Computed values

Formula, Space group, Method, Energy of formation [eV per atom]
CuAl5, P4/mmm, SevenNet-0 (machine-learned potential), -0.1
NiPt₄CuGa₂, "P4/mmm, #123", r2SCAN, -0.4